DFT results

We ran r2SCAN+rVV10 on EuPb2Bi2 intermetallic [P-3m1] (remark: the magnetic order is undecided) and found that its total magnetic moment per formula unit is 6.98 μB.
We ran DFT-LDA on AlCoRuNi intermetallic [Pmmm] (remark: another spin order may be lower) and found that its total magnetic moment per formula unit is 2.2 μB.
We ran DFT (r2SCAN) on CoPt2Zn intermetallic [Cmmm] and found that its total magnetic moment per formula unit is 0.00 μB.
We ran DFT (PBE) on PrB2O4Br [P-1] (remark: 4f moments left out) and found that its total magnetic moment per formula unit is 0.00 μB.
We ran DFT (r2SCAN) on β-strontium aluminate [P6_3] and found that its total magnetic moment per formula unit is 0.00 μB.
When the mercury gallium tin arsenide HgGa6SnAs8 [F-43m] is calculated with r2SCAN+rVV10, the total magnetic moment per formula unit is 0.00 μB.
When Zr2B2C [R-3m] is calculated with DFT (PBEsol), the total magnetic moment per formula unit is 0.00 μB.
When the strontium manganese oxide Sr12Mn6O23 [P-1] is calculated with r2SCAN+U, the total magnetic moment per formula unit is 6.00 μB.
When beta-TeO2 [Pbca] is calculated with HSE06+D3, the total magnetic moment per formula unit is 0.00 μB.
We ran r2SCAN+rVV10 on the sodium copper antimonide Na2CuSb [Cmcm] and found that its total magnetic moment per formula unit is 0.00 μB.
We ran DFT (r2SCAN) on the tungsten manganese boride WMn3B4 [Pm] and found that its total magnetic moment per formula unit is 7.18 μB.
We ran r2SCAN+rVV10 on the potassium copper chromium selenide K2CuCrSe4 [Fddd] and found that its total magnetic moment per formula unit is 1.00 μB.
When Sc9Ti16N30 [C2/m] is calculated with DFT (r2SCAN), the total magnetic moment per formula unit is 0.00 μB.
When LaNi9Ge2 [I41/amd] is calculated with DFT (r2SCAN), the total magnetic moment per formula unit is 0.00 μB.
We ran r2SCAN+U on the rubidium sodium nickel fluoride Rb2NaNiF6 [Fm-3m] and found that its total magnetic moment per formula unit is 3.0 μB.
We ran DFT (r2SCAN) on the chromium titanium selenide Cr2TiSe4 [Cm] and found that its total magnetic moment per formula unit is 8.00 μB.
When Ca2OSe [R-3m] is calculated with DFT (r2SCAN), the total magnetic moment per formula unit is 0.00 μB.
When copper chromium selenophosphate [C2] is calculated with r2SCAN+rVV10 (remark: the magnetic order is undecided), the total magnetic moment per formula unit is 3.0 μB.
We ran DFT (r2SCAN) on the bismuth iron aluminum oxide Bi2FeAlO6 [P4/mmm] (remark: doubtful; another spin order may be lower) and found that its total magnetic moment per formula unit is 4.68 μB.
We ran DFT (r2SCAN) on Be6Mn8Si6O24SeS [P23] (remark: not the ground state) and found that its total magnetic moment per formula unit is 40.00 μB.
We ran DFT (r2SCAN) on Gd16Cu15BO48 [C2/m] (remark: the magnetic order is undecided) and found that its total magnetic moment per formula unit is 54.17 μB.
When PtNi [R-3m] is calculated with PBEsol+SOC, the total magnetic moment per formula unit is 0.98 μB.
We ran r2SCAN+U on NiNbO4 [P2/c] and found that its total magnetic moment per formula unit is 1.00 μB.
We ran r2SCAN+U on YMnF5 [C2/c] and found that its total magnetic moment per formula unit is 0.00 μB.